First-principles data

triclinic C20H10La2O18 (P-1, no. 2)
functional: r2SCAN+rVV10
CBM effective mass: 11.00 m₀

Y2GeSi2 (Immm)
functional: r2SCAN
bare Drude plasma energy: 3.87 eV
minimum unscreened plasma energy over polarizations: 3.16 eV
first (lowest) plasmon energy: 15.20 eV
localised surface plasmon Q factor (−ε1/ε2) for 633 nm light: 0.01
absorptance averaged over the solar spectrum in the opaque limit: 42 %
daylight transmittance of a 10 nm film: 21 %

monoclinic Ca2RhSn2 (C2/m, no. 12)
functional: r2SCAN
EFG Vzz (Rh): 4.26 ×10²¹ V/m²
ηQ(Rh): 0.71

tetragonal Cu2GaAlS4 (I-4, no. 82)
functional: r2SCAN
average on-site IFC (Cu): 64 N/m
average on-site IFC (Ga): 179 N/m
average on-site IFC (Al): 201 N/m
average on-site IFC (S): 172 N/m

tetragonal ZrNbSn (I4/mmm, no. 139)
functional: MACE-MPA-0 (machine-learned potential)
lowest zone-centre optic mode frequency (negative when imaginary): 75.28 cm-1

HfRuIrIn (F-43m)
functional: r2SCAN
net magnetization: 0.00 Bohr magnetons per atom

monoclinic Sr6FeIr2O12 (C2/m, no. 12)
functional: r2SCAN+U
D(EF): 0.072 per eV per atom

Ho5Ir3 (P63/mcm)
functional: r2SCAN
nearest-neighbour bond length d(Ho–Ir): 2.82 angstrom

CrV2O6 (C2)
functional: r2SCAN+U
Js: 0.40 T

tetragonal La2MgAu4Si3 (P-4m2, no. 115)
functional: r2SCAN
imaginary part of the interband dielectric function at 0.5 eV: 57
imaginary part of the interband dielectric function at 0.75 eV: 36
imaginary part of the interband dielectric function at 1 eV: 24
imaginary part of the interband dielectric function at 1.25 eV: 17
imaginary part of the interband dielectric function at 1.5 eV: 14
imaginary part of the interband dielectric function at 2 eV: 17

tetragonal BaMgZnSn2 (I-4m2, no. 119)
functional: r2SCAN
λ_dip (reflectance): 440 nm
reflectance at the local minimum of the reflection spectrum: 52 %

SrRh2Ge2 (I4/mmm)
functional: r2SCAN
plasma frequency: 4.08 eV
root mean square (RMS) electron velocity on the Fermi surface: 6.82 ×10⁵ m/s
ρλ: 20.9 ×10⁻¹⁶ Ω m²
minimum plasma frequency: 3.58 eV
highest plasma frequency ωp in any direction: 4.94 eV
resistivity × MFP along the best axis: 16.9 ×10⁻¹⁶ Ω m²

orthorhombic Th2CoNiSi4 (Amm2, no. 38)
functional: r2SCAN
bare Drude plasma energy: 3.34 eV
minimum unscreened plasma energy over polarizations: 3.04 eV
first (lowest) plasmon energy: 16.66 eV
absorptance averaged over the solar spectrum in the opaque limit: 44 %
daylight transmittance of a 10 nm film: 25 %
width of the hyperbolic region: 0.00 eV

hexagonal Li3Lu3Zn2Ag (P-62m, no. 189)
functional: r2SCAN
cell volume per atom: 20.3 Å³/atom

Pm-3m LuMg(100) on I4/m Ti5Te4(110)
functional: r2SCAN+rVV10
ideal work of separation: 1.67 J/m^2
minimum interfacial distance: 2.86 angstrom
work function difference (LuMg minus Ti5Te4): -0.58 eV

Mg(OH)2/HfSe2 vdW heterojunction
functional: r2SCAN+rVV10
remark: unreliable, as it has next to no gap
interfacial binding energy (Eb): 13.1 meV/Å^2
interlayer distance d: 2.51 angstrom